- C16H16CuN4O8 (P-1): HSE calculated bandgap 2.43 eV
- CrInCdO4 (Imma): r²SCAN+U magnetic moment per atom 0.00 Bohr magnetons per atom